Computed values

C30H16Cl2CuN4O4 (P-1) was studied in r²SCAN+rVV10, where its volume equals 10 Å³ per atom. Within DFT-r2SCAN, PdPt$_{2}$As (Cmcm, #63) is found to have a states at the Fermi level per eV per atom of its element (Pd 4d) of 0.27, a states at the Fermi level per eV per atom of its element (Pt 5d) of 0.28, a states at the Fermi level per eV per atom of its element (As 4s) of 0.10 and a states at the Fermi level per eV per atom of its element (As 4p) of 0.22. Within DFT-r2SCAN, Ag$_{7}$SiF$_{12}$ (R$\bar{3}$, #148) is found to have a volume of 14 Å³ per atom. Within DFT-PBEsol, an Al atom occupying a Co lattice site (Al$_{\mathrm{Co}}$) in Co$_{3}$N (P6$_{3}$22, #182) (substituted fraction x = 1/18) is found to have a density of states within about 0.4 eV of the Fermi level of 1.163 states/eV per atom, a spin polarisation near the Fermi level of -39.18 %, a net spin moment of the cell of 12.18 μB and a largest spin moment on one atom of 0.926 μB. Within DFT (LDA), TiSi$_{4}$C$_{5}$ (I$\bar{4}$, #82) (remark: doubtful) is found to have a hole mass (harmonic mean over directions) of 1.228 m_e. Electrons in the conduction band of liberite (Li$_{2}$BeSiO$_{4}$) was studied in HSE06+SOC, where its highest power factor over relaxation time (300 K) equals 3.1 ×10¹⁰ W/(m K² s), its highest power factor over relaxation time (600 K) equals 8.6 ×10¹⁰ W/(m K² s) and its highest power factor over relaxation time (900 K) equals 15 ×10¹⁰ W/(m K² s). LiBrO4·3H2O (P63mc) was studied in r²SCAN+rVV10, where its electron density of states mass equals 0.90 m_e, its effective density of conduction states at 300 K equals 2.1e+19 per cm³, its distance to the next conduction band equals 0.80 eV, its hole mass equals 4.1 m_e, its hole density of states mass equals 10 m_e and its effective density of valence states at 300 K equals 8.2e+20 per cm³. Within DFT-r2SCAN, Ru$_{16}$Si$_{16}$H (I4/mmm, #139) (non-spin-polarized) is found to have a density of 8.56 g/cm³, a cohesive energy of 5.95 eV/atom and a states at Fermi level of 0.15 per eV per atom. Within DFT-r2SCAN, K2PbUO6 (Fm-3m) is found to have a mean Bader basin volume (K) of 17.9 Å³, a mean Bader basin volume (Pb) of 13.7 Å³, a mean Bader basin volume (U) of 13.9 Å³ and a mean Bader basin volume (O) of 14.8 Å³. C$_{10}$H$_{16}$BrN$_{3}$ (Cc, #9) was studied in r²SCAN+rVV10, where its elastic constant (C46) equals -0.4 GPa. Electrons in the conduction band of Lu$_{2}$O$_{2}$(O$_{2}$) (C2/m, #12) was studied in HSE06+SOC, where its Seebeck coefficient at 300 K (doping 1e+18 per cm³) equals -721 μV/K, its Seebeck coefficient at 300 K (doping 1e+19 per cm³) equals -523 μV/K, its Seebeck coefficient at 300 K (doping 1e+20 per cm³) equals -329 μV/K and its Seebeck coefficient at 300 K (doping 1e+21 per cm³) equals -151 μV/K. Zn12Sn (I4/mmm) was studied in DFT-r2SCAN, where its states at Fermi level with spin-orbit coupling equals 0.27 per eV per atom.